Calculated properties

Compound & Space group & Theory & Result \\
\hline
BO$_{4}$V & P2/c & r2SCAN+U, harmonic & vibrational entropy at 298 K (r2SCAN+U) 86.4 J/(mol K); wavenumber of the softest cell-doubling mode from r²SCAN+U (negative when imaginary) 53 cm-1; high-to-low edge ratio of the lowest vibrational band gap in r2SCAN with a Hubbard U correction (1 if no gap exists) 1.33; highest zone-centre mode frequency from r²SCAN+U, neglecting LO–TO splitting 1121 cm-1; lowest phonon frequency ω$_{min}$ in r2SCAN+U (negative if imaginary, otherwise set to 0) 0 cm-1; r2SCAN+U frequency of the lowest zone-center optical mode (imaginary reported as negative) 56 cm-1 \\
F$_{3}$Li$_{7}$O$_{6}$V$_{2}$ & Cmcm & harmonic phonons (r2SCAN+U, with PBEsol+U's Born charges) & vibrational entropy at 298 K (r2SCAN+U) 284 J/(mol K); phonon heat capacity at 298 K in the harmonic approximation (r2SCAN+U) 335 J/(mol K); wavenumber of the softest cell-doubling mode from r²SCAN+U (negative when imaginary) 22 cm-1; high-to-low edge ratio of the lowest vibrational band gap in r2SCAN with a Hubbard U correction (1 if no gap exists) 1; highest zone-centre mode frequency from r²SCAN+U, neglecting LO–TO splitting 909 cm-1; lowest phonon frequency ω$_{min}$ in r2SCAN+U (negative if imaginary, otherwise set to 0) 0 cm-1 \\
V5O6(BO3) & Cmc21 & harmonic phonons (r2SCAN+U, with PBEsol+U's Born charges) & vibrational entropy at 298 K (r2SCAN+U) 246 J/(mol K); phonon heat capacity at 298 K in the harmonic approximation (r2SCAN+U) 262 J/(mol K); wavenumber of the softest cell-doubling mode from r²SCAN+U (negative when imaginary) 60 cm-1; high-to-low edge ratio of the lowest vibrational band gap in r2SCAN with a Hubbard U correction (1 if no gap exists) 1.01; highest zone-centre mode frequency from r²SCAN+U, neglecting LO–TO splitting 1352 cm-1; lowest phonon frequency ω$_{min}$ in r2SCAN+U (negative if imaginary, otherwise set to 0) 0 cm-1 \\
alpha-MnO$_{5}$Te$_{2}$ & - & harmonic phonons (r2SCAN+U, with PBEsol+U's Born charges) & vibrational entropy at 298 K (r2SCAN+U) 188.8 J/(mol K); phonon heat capacity at 298 K in the harmonic approximation (r2SCAN+U) 157.6 J/(mol K); wavenumber of the softest cell-doubling mode from r²SCAN+U (negative when imaginary) 23 cm-1; high-to-low edge ratio of the lowest vibrational band gap in r2SCAN with a Hubbard U correction (1 if no gap exists) 1.15; highest zone-centre mode frequency from r²SCAN+U, neglecting LO–TO splitting 769 cm-1; lowest phonon frequency ω$_{min}$ in r2SCAN+U (negative if imaginary, otherwise set to 0) 0 cm-1 \\
Cu$_{2}$FeO$_{2}$(BO$_{3}$) ludwigite & - & harmonic phonons (r2SCAN+U, with PBEsol+U's Born charges) & vibrational entropy at 298 K (r2SCAN+U) 153.9 J/(mol K); phonon heat capacity at 298 K in the harmonic approximation (r2SCAN+U) 157.5 J/(mol K); wavenumber of the softest cell-doubling mode from r²SCAN+U (negative when imaginary) 34 cm-1; high-to-low edge ratio of the lowest vibrational band gap in r2SCAN with a Hubbard U correction (1 if no gap exists) 1.03; highest zone-centre mode frequency from r²SCAN+U, neglecting LO–TO splitting 1352 cm-1; lowest phonon frequency ω$_{min}$ in r2SCAN+U (negative if imaginary, otherwise set to 0) 0 cm-1 \\